Computed values

YLuNi₂Sb₂ (space group P4̄m2, no. 115), 1 + 1 superlattice; DFT (PBEsol); orientation-averaged phonon thermal conductivity at 300 K: 6.726 W m⁻¹ K⁻¹; κ_L perpendicular to c at 300 K: 6.810 W m⁻¹ K⁻¹; lattice thermal conductivity in the c direction at 300 K: 6.558 W m⁻¹ K⁻¹; direction-averaged lattice contribution to the thermal conductivity at 300 K with every element isotopically pure: 6.827 W m⁻¹ K⁻¹
AlB5N6 (space group P3m1), at 2.5 GPa; PET-OMat-S (machine-learned potential); orientation-averaged phonon thermal conductivity at 300 K: 193.8 W m⁻¹ K⁻¹; κ_L perpendicular to c at 300 K: 247.6 W m⁻¹ K⁻¹; lattice thermal conductivity in the c direction at 300 K: 86.25 W m⁻¹ K⁻¹; direction-averaged lattice contribution to the thermal conductivity at 300 K with every element isotopically pure: 240.2 W m⁻¹ K⁻¹
ordered AlP₀.₂₅As₀.₅Sb₀.₂₅ (space group R3m, no. 160), at 1.5 GPa; PET-OMAD-S (machine-learned potential); orientation-averaged phonon thermal conductivity at 300 K: 21.28 W m⁻¹ K⁻¹; κ_L perpendicular to c at 300 K: 25.79 W m⁻¹ K⁻¹; direction-averaged lattice contribution to the thermal conductivity at 300 K with every element isotopically pure: 21.40 W m⁻¹ K⁻¹
Al₃NPAs (space group Imm2, no. 44), at 2.5 GPa; PET-MAD-S 1.6 (machine-learned potential); orientation-averaged phonon thermal conductivity at 300 K: 30.74 W m⁻¹ K⁻¹; direction-averaged lattice contribution to the thermal conductivity at 300 K with every element isotopically pure: 30.74 W m⁻¹ K⁻¹